formula	symmetry	method	distance to the next valence band [eV]
Ag5(AsO4)Se	P4/nmm	r²SCAN	0.00
TlSbO3	P-31c	r2SCAN+rVV10	0.56
CuAuAl2O4	P-6m2, hexagonal	r²SCAN	0.17
Tl2CdSnCl6	R-3	r2SCAN+rVV10	1.22
TlAs4O6I	P6/mmm, hexagonal	r2SCAN+rVV10	1.08
Si	Imma, orthorhombic	r²SCAN	0.00
Bi2MgTiO6	P21/c, monoclinic	r²SCAN	0.00
Ga2SnF8	P-3m1	r²SCAN	2.24